r2SCAN+U predicts that MgZnNiTi3O9 (P3, no. 143) has a bulk elastic modulus of 191 GPa.

r2SCAN+rVV10 gives Cs2LiAsS4 (Fddd) a splitting of the top two valence bands of 0.00 eV.

r2SCAN+U gives Fr2NiF4 (I4/mmm, no. 139) an abs(m_spin) on Ni (SOC) of 1.73 μ_B.

DFT (r2SCAN) predicts that LaGeSi (Immm) has a real part of the dielectric constant at a wavelength of 633 nm of -4.2 and an imaginary dielectric function ε2(633 nm) of 18.

hybrid DFT (HSE06) gives interstitial B in amorphous LaAlO3 (mean over sites) (remark: this method missed its lab check; a learned potential made the glass) a vertical charge transition level above the VBM, charge +2 to +3 of 2.04 eV, a +2 → +3 charge transition level below the conduction band bottom, atoms fixed in the relaxed structure of charge state +2 of 3.23 eV, a vertical charge transition level above the VBM, charge +1 to +2 of 1.25 eV and a +1 → +2 charge transition level below the conduction band bottom, atoms fixed in the relaxed structure of charge state +1 of 4.01 eV.

r2SCAN+rVV10 predicts that Ca8As5Br (I-4, no. 82) has a mean atomic volume of 25.4 Å^3/atom.

DFT (r2SCAN) predicts that NbTe5 (Cmcm) has a formation energy per atom of -0.27 eV/atom.

r2SCAN+D3(BJ)-ATM gives ScZn2SbO6 (R3, no. 146) (+3.6% uniaxial strain along [0001]) an E(ε) − E(0) of 9.115 meV atom⁻¹ and a uniaxial stress (+ tensile, − compressive) of 7.435 GPa.

hybrid DFT (HSE06) predicts that Sr2HgOsO6 (R3, no. 146) has a theoretical smallest direct band-gap energy Eg,dir of 1.44 eV.

PBEsol+DMFT predicts that a neutral bismuth-on-chromium antisite defect (Bi_Cr) in BiCrF6 (R-3, no. 148) (32-atom cell) has a maximum long-time d-shell magnetic moment in the paramagnetic phase of 2.944 μ_B and a maximum instantaneous local moment of a d shell of 3.026 μ_B.

DFT (r2SCAN) predicts that a single manganese impurity atom in Ti3O (P-31c, no. 163) (remark: it replaces Ti; with a chemical potential of -0.14 eV for the replaced atom) has a solution enthalpy referenced to the pure solute element of 1.00 eV.

HSEsol predicts that monoclinic Cu2GeS3 (Cc, no. 9) has a G_iso of 37.7 GPa, an isotropic modulus of elasticity E of 98.5 GPa, a ν (polycrystalline) of 0.307, a C11 of 146 GPa, a C12 of 58.2 GPa and a C13 of 50.0 GPa.

DFT (r2SCAN) gives Ca3AuGe3 (C2/m, no. 12) a stiffness matrix element C11 of 102 GPa, a stiffness matrix element C12 of 31.0 GPa, a stiffness matrix element C13 of 24.8 GPa, a stiffness matrix element C22 of 129 GPa, a stiffness matrix element C23 of 30.9 GPa and a stiffness matrix element C33 of 109 GPa.

DFT (r2SCAN) gives Zr3PtS (Cmcm, no. 63) a Zr 4d projected DOS at the Fermi level (states/eV per Zr atom) of 0.96, a Pt 5d projected DOS at the Fermi level (states/eV per Pt atom) of 0.29 and a S 3p projected DOS at the Fermi level (states/eV per S atom) of 0.058.

r2SCAN+rVV10 shifted to the HSE06 gap gives C8H24AsGaSi2 (P-1, no. 2) a long-wavelength refractive index of 1.72, an electronic part of the relative permittivity (εel) of 2.96, a refractive index at 589 nm of 1.75, a birefringence Δn at long wavelengths of 0.041, an optical birefringence at 589 nm of 0.048 and an Abbe number of 31.

hybrid DFT (HSE06) predicts that Sc3Pd2Ag (P4/mmm) has a theoretical band gap of 0.00 eV.